DFT results

[r2SCAN+rVV10 with HSE06 band edges] Al4Sb3As (P-43m), antimony vacancy (V_Sb), in the growth that favours it most (remark: further charges may be stable): formation energy with Fermi level at valence band top (charge +3) = 2.73 eV, formation energy with Fermi level at valence band top (charge +2) = 2.77 eV, formation energy with Fermi level at valence band top (charge +1) = 2.57 eV, formation energy with Fermi level at valence band top (charge 0) = 3.18 eV, formation energy with Fermi level at valence band top (charge -1) = 3.66 eV, formation energy with Fermi level at valence band top (charge -2) = 5.14 eV
[r2SCAN with HSE06 band edges] Sr2CuGaO3S (P4/nmm), sulfur vacancy (V_S), in the growth that favours it most: formation energy with Fermi level at valence band top (charge 0) = 1.78 eV
[r2SCAN with HSE06 band edges] Si(CN2)2 (Pn-3m), nitrogen vacancy (V_N), in equilibrium with the phases into which the crystal would decompose (remark: The perfect crystal gains by a distortion that a defect or a carrier set off in another calculation, so it is probably unstable at 0 K, and these numbers are for the undistorted form; From another starting structure this defect rearranged the whole cell, so a lower form exists, its energies are upper limits, and its levels may be wrong): formation energy with Fermi level at valence band top (charge +1) = -0.02 eV, formation energy with Fermi level at valence band top (charge 0) = 2.88 eV, formation energy with Fermi level at valence band top (charge -1) = 7.03 eV
[r2SCAN with HSE06 band edges] Ga4TiO8 (C2/m), titanium on the gallium site (Ti_Ga), site 4i at 0.24 0 0.64, in the growth that favours it most (remark: further charges may be stable): formation energy with Fermi level at valence band top (charge +1) = -3.32 eV
[r2SCAN+rVV10 with HSE06 band edges] wurtzite InAs (P63mc), O on As's site, in the growth that favours it most: formation energy with Fermi level at valence band top (charge +1) = 1.20 eV, formation energy with Fermi level at valence band top (charge 0) = 1.66 eV
[r2SCAN+rVV10 with HSE06 band edges] Ca2Sb2S5 (P21/c), interstitial hydrogen atom (H_i), in the growth that favours it most: formation energy with Fermi level at valence band top (charge +1) = 0.38 eV, formation energy with Fermi level at valence band top (charge -1) = 2.76 eV
[r2SCAN+rVV10 with HSE06 band edges] BaSn2O2(OH)2 (P21/m), fluorine on the oxygen site (F_O), site 4f at 0.15 0.5 0.72, in equilibrium with the phases into which the crystal would decompose: formation energy with Fermi level at valence band top (charge +1) = -0.46 eV
[r2SCAN with HSE06 band edges] tetragonal SrSnO3, lanthanum on the strontium site (La_Sr), in the growth that favours it most: formation energy with Fermi level at valence band top (charge +1) = -3.05 eV, formation energy with Fermi level at valence band top (charge 0) = 0.42 eV
[r2SCAN with HSE06 band edges] Sr2TeF2 (I4/mmm), strontium self-interstitial (Sr_i), in the growth that favours it most (remark: further charges may be stable): formation energy with Fermi level at valence band top (charge +1) = 3.10 eV, formation energy with Fermi level at valence band top (charge 0) = 6.00 eV
[r2SCAN with HSE06 band edges] Ca2TiSnSi2O10 (P-1), lithium on the calcium site (Li_Ca), in the growth that favours it most: formation energy with Fermi level at valence band top (charge +1) = 1.62 eV, formation energy with Fermi level at valence band top (charge 0) = 1.74 eV, formation energy with Fermi level at valence band top (charge -1) = 3.26 eV
[r2SCAN with HSE06 band edges] tetragonal CaWO4, oxygen self-interstitial (O_i), in the growth that favours it most (remark: further charges may be stable): formation energy with Fermi level at valence band top (charge +1) = 1.62 eV, formation energy with Fermi level at valence band top (charge 0) = 2.74 eV, formation energy with Fermi level at valence band top (charge -1) = 5.47 eV, formation energy with Fermi level at valence band top (charge -2) = 8.68 eV
[r2SCAN with HSE06 band edges] zincblende GaP (F-43m), nickel on the gallium site (Ni_Ga), in the growth that favours it most (remark: further charges may be stable): formation energy with Fermi level at valence band top (charge 0) = 1.67 eV, formation energy with Fermi level at valence band top (charge -1) = 2.33 eV, formation energy with Fermi level at valence band top (charge -2) = 3.96 eV, formation energy with Fermi level at valence band top (charge -3) = 6.20 eV